Computed values

crystal  symmetry  system  theory  remark  result
InAlSb (In fraction 0.889)  F-43m, no. 216  statistically disordered mixed crystal  r2SCAN+rVV10  -  mixing energy 2.4 meV/atom; interaction parameter Ω 0.048 eV per shared site; density 5.54 g/cm^3; relative volume deviation from Vegard's law -0.1 %
Cr2.25V0.75Ge  Pm-3n, no. 223  statistically disordered mixed crystal  r2SCAN  -  mixing energy -18.4 meV/atom; interaction parameter Ω -0.131 eV per shared site; total spin moment per atom 0.01 μB/atom; density 7.44 g/cm^3; relative volume deviation from Vegard's law -1.5 %
CdGe0.75Si0.25P2  I-42d, no. 122  statistically disordered mixed crystal  r2SCAN  -  mixing energy 0.9 meV/atom; interaction parameter Ω 0.019 eV per shared site; density 4.42 g/cm^3; relative volume deviation from Vegard's law 0.0 %
ZnGe(As0.625P0.375)2  I-42d, no. 122  statistically disordered mixed crystal  r2SCAN  -  mixing energy 5.4 meV/atom; interaction parameter Ω 0.046 eV per shared site; density 4.92 g/cm^3; relative volume deviation from Vegard's law -0.1 %
Ba3V1.8Nb0.2O8  R-3m, no. 166  statistically disordered mixed crystal  r2SCAN  -  mixing energy 1.6 meV/atom; interaction parameter Ω 0.115 eV per shared site; density 5.18 g/cm^3; relative volume deviation from Vegard's law 0.0 %
Hf0.625Zr0.375O2  Pbca, no. 61  statistically disordered mixed crystal  r2SCAN  -  mixing energy 0.4 meV/atom; interaction parameter Ω 0.005 eV per shared site; density 8.83 g/cm^3; relative volume deviation from Vegard's law 0.0 %
Ti3Te3Se  C2/m  random alloy  r2SCAN+rVV10  -  mixing energy 16.5 meV/atom; interaction parameter Ω 0.154 eV per shared site; total spin moment per atom 0.15 μB/atom; density 6.12 g/cm^3; relative volume deviation from Vegard's law 0.5 %
(As0.625Ni0.375)2Se3  P2_1/c, no. 14  statistically disordered mixed crystal  r2SCAN+rVV10  The cell didn't keep the structure that is given, since its atoms moved up to 1.1 Å from their sites and it was strained by 7%, so its values are those of a distorted form  mixing energy 119.2 meV/atom; interaction parameter Ω 1.271 eV per shared site; total spin moment per atom 0.08 μB/atom; density 5.15 g/cm^3; relative volume deviation from Vegard's law 4.9 %